Simulation summary

Task: estimate the r²SCAN result for PbNiIO6 [P312, trigonal].
Answer: vibrational entropy S_vib at T = 50 K 21.6 J/(mol K), vibrational entropy S_vib at T = 100 K 57.6 J/(mol K), vibrational entropy S_vib at T = 200 K 128.7 J/(mol K), vibrational entropy S_vib at T = 298 K 189.0 J/(mol K), vibrational entropy S_vib at T = 600 K 323.1 J/(mol K) and vibrational entropy S_vib at T = 1000 K 432.0 J/(mol K)

Task: estimate the r²SCAN result for BiCu3S4 [Pmn21].
Answer: vibrational entropy S_vib at T = 50 K 45.6 J/(mol K), vibrational entropy S_vib at T = 100 K 108.8 J/(mol K), vibrational entropy S_vib at T = 200 K 211.2 J/(mol K), vibrational entropy S_vib at T = 298 K 282.4 J/(mol K), vibrational entropy S_vib at T = 600 K 416.8 J/(mol K) and vibrational entropy S_vib at T = 1000 K 517.6 J/(mol K)

Task: estimate the r²SCAN result for KSn4(PO4)3 [R3c, rhombohedral].
Answer: vibrational entropy S_vib at T = 50 K 66 J/(mol K), vibrational entropy S_vib at T = 100 K 162 J/(mol K), vibrational entropy S_vib at T = 200 K 324 J/(mol K), vibrational entropy S_vib at T = 298 K 452 J/(mol K), vibrational entropy S_vib at T = 600 K 732 J/(mol K) and vibrational entropy S_vib at T = 1000 K 968 J/(mol K)

Q: What does r²SCAN give for permingeatite (Cu3SbSe4)?
A: The vibrational entropy S_vib at T = 50 K is 48.0 J/(mol K), the vibrational entropy S_vib at T = 100 K is 125.6 J/(mol K), the vibrational entropy S_vib at T = 200 K is 240.8 J/(mol K), the vibrational entropy S_vib at T = 298 K is 316.0 J/(mol K), the vibrational entropy S_vib at T = 600 K is 452.0 J/(mol K) and the vibrational entropy S_vib at T = 1000 K is 553.6 J/(mol K).
As measured, Cu3SbSe4 (I-42m) has a standard entropy of 358 J/(mol K) (298 K, EMF).

Task: estimate the r²SCAN result for scheelite-type EuMoO4.
Answer: vibrational entropy S_vib at T = 50 K 12.6 J/(mol K), vibrational entropy S_vib at T = 100 K 42.6 J/(mol K), vibrational entropy S_vib at T = 200 K 97.8 J/(mol K), vibrational entropy S_vib at T = 298 K 141.0 J/(mol K), vibrational entropy S_vib at T = 600 K 231.6 J/(mol K) and vibrational entropy S_vib at T = 1000 K 304.2 J/(mol K)

Q: What does r2SCAN+U give for CeBr3 [P63/m, hexagonal]?
A: The vibrational entropy S_vib at T = 50 K is 28.4 J/(mol K), the vibrational entropy S_vib at T = 100 K is 75.2 J/(mol K), the vibrational entropy S_vib at T = 200 K is 137.2 J/(mol K), the vibrational entropy S_vib at T = 298 K is 175.6 J/(mol K), the vibrational entropy S_vib at T = 600 K is 244.4 J/(mol K) and the vibrational entropy S_vib at T = 1000 K is 295.2 J/(mol K).

Task: estimate the r2SCAN+rVV10 result for Tl2PdCl4 [P4/mmm, tetragonal].
Answer: vibrational entropy S_vib at T = 50 K 72.8 J/(mol K), vibrational entropy S_vib at T = 100 K 147.0 J/(mol K), vibrational entropy S_vib at T = 200 K 247.1 J/(mol K), vibrational entropy S_vib at T = 298 K 311.5 J/(mol K), vibrational entropy S_vib at T = 600 K 430.5 J/(mol K) and vibrational entropy S_vib at T = 1000 K 519.4 J/(mol K)

Q: What does r2SCAN+rVV10 give for RbKHg2As2 [P-3m1, trigonal]?
A: The vibrational entropy S_vib at T = 50 K is 62.4 J/(mol K), the vibrational entropy S_vib at T = 100 K is 136.8 J/(mol K), the vibrational entropy S_vib at T = 200 K is 231.0 J/(mol K), the vibrational entropy S_vib at T = 298 K is 288.6 J/(mol K), the vibrational entropy S_vib at T = 600 K is 391.8 J/(mol K) and the vibrational entropy S_vib at T = 1000 K is 468.0 J/(mol K).